Calculated properties

compound	space group	case	theory	result	lab value
magnesium cadmium zinc sulfide Mg<sub>2</sub>Cd<sub>2</sub>ZnS<sub>5</sub>	Cm	-	DFT-r2SCAN	conduction-band effective mass 0.23 m_0	-
Cu<sub>3</sub>AsSe<sub>2</sub>S<sub>2</sub>	Pmn2<sub>1</sub>	temperature: 300	DFT-HSE06	maximum directional lattice thermal conductivity κ<sub>lat</sub> at T = 300 K (BTE with HSE06 force constants) 2.56 W/(m K); directionally averaged lattice thermal conductivity κ<sub>L</sub> of the isotopically pure crystal at 300 K from the HSE06 phonon BTE 2.32 W/(m K); four-phonon scattering fraction for heat-carrying phonons at 300 K (BTE, HSE06) 11.9 %; phonon MFP at 50% of cumulative κ<sub>L</sub> at 300 K from the HSE06 Boltzmann transport equation 87.3 nm; BTE-calculated a-axis lattice thermal conductivity κ<sub>L</sub> at T = 300 K at the HSE06 level 2.35 W/(m K); HSE06-BTE κ<sub>l</sub> ∥ b at 300 K 2.02 W/(m K)	-
rubidium cadmium manganese chloride Rb<sub>3</sub>CdMn<sub>2</sub>Cl<sub>9</sub>	P-3m1	-	DFT-HSE06	magnitude of the largest Mn magnetic moment within atomic spheres 4.46 Bohr magnetons	-
Ba<sub>2</sub>InGa<sub>4</sub>Sn<sub>3</sub> intermetallic	P-4m2	Mössbauer signal from 119Sn nuclei	DFT-r2SCAN	mean isomer shift δ with respect to CaSnO<sub>3</sub> or SnO<sub>2</sub> 2.08 mm/s	-
Al2Se3	Cc	at 300 K	r2SCAN+rVV10	third-order anharmonic force in classically sampled thermal configurations as a percent of the harmonic force 17; percent of heat-carrying phonon scattering due to four-phonon processes 9; off-diagonal contribution to lattice thermal conductivity in percent 2	-
(2 0 -1)-oriented Tb<sub>5</sub>AsSe<sub>5</sub> surface	C2/m	-	DFT-r2SCAN	E<sub>surf</sub> 0.62 J/m²	-
Mg<sub>5</sub>Bi<sub>2</sub> intermetallic	C2/c	-	r2SCAN+rVV10	mean Mg Bader volume 13.8 Å3; mean Bi Bader volume 53.0 Å3	-
Hf<sub>6</sub>CoBi<sub>2</sub> intermetallic	P-62m	-	DFT-r2SCAN	SC gap 0.17 meV; relative spread of the superconducting gap 62 %; superconducting London penetration depth 75 nm; coherence length in the superconducting state 310 nm; phonon-enhanced Sommerfeld coefficient 18 mJ/(K² mol of formula units); sum of the spin-up and spin-down DOS at the Fermi energy 0.54 per eV per atom	-
MgPb<sub>3</sub>Se<sub>2</sub>Te<sub>2</sub>	Cmm2	-	DFT-r2SCAN	strong optical absorption onset E<sub>onset</sub> at 10 μm⁻¹ 1.807 eV; reflectance R at λ = 589 nm 48.66 %; optical constant n at 589 nm 5.283; k at 589 nm 1.297; k at 193 nm 1.604	-
hexagonal Bi2Ge2Te5	P-3m1	-	r2SCAN+rVV10	total magnetic moment per atom 0.00 μ_B/atom	-
Ag3AsO4	R3c	holes	HSE06 + spin-orbit coupling	Seebeck coefficient (1e+18 cm⁻³ doping, 900 K) 786 uV/K; Seebeck coefficient (1e+19 cm⁻³ doping, 900 K) 607 uV/K; Seebeck coefficient (1e+20 cm⁻³ doping, 900 K) 409 uV/K; Seebeck coefficient (1e+21 cm⁻³ doping, 900 K) 212 uV/K	-
ZnAs2O4	P21/c	Zn vacancy, in the growth that favours it most	r2SCAN+rVV10 with HSE06 band edges	formation energy with the Fermi level at midgap 2.15 eV	-
S<sub>6</sub>O<sub>18</sub>	R-3	-	r2SCAN+D4	D<sub>calc</sub> 2.36 g/cm³; decomposition energy (negative if stable) 17 meV atom⁻¹	S6O18 (gamma, Pna21): density 2290 kg/m³ (263 K)
BaAsSe<sub>3</sub>	P2<sub>1</sub>/c	for T = 600 K	r2SCAN+rVV10	frequency at 50% cumulative lattice thermal conductivity for 100 nm grains 24 cm⁻¹; frequency at 90% cumulative lattice thermal conductivity for 100 nm grains 71 cm⁻¹	-
MoCr<sub>3</sub> intermetallic	Cmcm	-	DFT (LDA)	total magnetic moment per atom 0.00 μ_B/atom	-
gold rhodium tin sulfide AuRhSnS<sub>3</sub>	Cmcm	for T = 300 K	DFT-r2SCAN	frequency at 50% cumulative lattice thermal conductivity for 100 nm grains 98 cm⁻¹; frequency at 90% cumulative lattice thermal conductivity for 100 nm grains 211 cm⁻¹	-